{"compound": "monoclinic Ba3In2Ge4", "space_group": "C2/m", "method": "r²SCAN", "ε_2 at 3 eV excluding the intraband (Drude) term": 14, "ε_2 at 5 eV excluding the intraband (Drude) term": 7.6}
{"compound": "triclinic MgRu2O8", "space_group": "P1", "method": "r2SCAN+rVV10", "elastic constant C45 [GPa]": -0.7, "elastic constant C46 [GPa]": -1.3, "elastic constant C56 [GPa]": -5.5}
{"compound": "tetragonal Ag2PtF6", "space_group": "P42/mnm", "method": "r²SCAN", "remark": "has imaginary modes", "maximum imaginary frequency in the phonon spectrum (given as negative) [cm⁻¹]": -34, "highest phonon frequency ω_max [cm⁻¹]": 573, "highest LO phonon frequency at Γ [cm⁻¹]": 572}
{"compound": "hexagonal Cu3Sc2GaO6", "space_group": "P6322", "method": "HSE06", "calculated minimum direct band gap [eV]": 3.56, "calculated band gap with SOC [eV]": 3.49}
{"compound": "Pb(111)/PbWO4(001)", "method": "r2SCAN+rVV10", "interface distance d_int [angstrom]": 2.84}
{"compound": "hexagonal CaNi4Ga6", "space_group": "P-6m2", "method": "r²SCAN", "mean Bader effective charge Q_B of Ca [e]": 1.39, "mean Bader effective charge Q_B of Ni [e]": -0.57, "mean Bader effective charge Q_B of Ga [e]": 0.15}
{"compound": "Sc4Se3S2", "space_group": "C2/m", "method": "r2SCAN+rVV10", "spin polarization of the current (negative for minority spin) [%]": 0.00, "root mean square Fermi velocity [10⁵ m/s]": 4.64, "ħω_p (minimum over directions) [eV]": 2.92, "ρλ [10⁻¹⁶ Ω m²]": 22.6, "ρ_0λ along the optimal transport axis [10⁻¹⁶ Ω m²]": 20.9, "product of bulk resistivity and mean free path along the least favourable axis [10⁻¹⁶ Ω m²]": 26.0}
{"compound": "orthorhombic Na2BeSe2", "space_group": "Ibam", "method": "r²SCAN", "mean Bader effective charge Q_B of Na [e]": 0.85, "mean Bader effective charge Q_B of Be [e]": 1.63, "mean Bader effective charge Q_B of Se [e]": -1.67}
{"compound": "hexagonal HfRuC", "space_group": "P-62m", "method": "r²SCAN", "5d-projected local density of states at the Fermi level per eV per hafnium atom": 0.38, "4d-projected local density of states at the Fermi level per eV per ruthenium atom": 0.65, "2p-projected local density of states at the Fermi level per eV per carbon atom": 0.13}
{"compound": "hexagonal Ca2In", "space_group": "P63/mmc", "method": "r²SCAN", "ρλ figure of merit along the worst transport axis [×10⁻¹⁶ Ω m²]": 27.4}
{"compound": "double perovskite barium gadolinium niobate", "space_group": "I4/m", "method": "r²SCAN", "local magnetic moment on Gd [μB]": 6.84}
{"compound": "triclinic Zn2MnNbO6", "space_group": "P1", "method": "r2SCAN+U", "energy above the ground-state hull [meV per atom]": 65, "density ρ [g/cm³]": 5.79}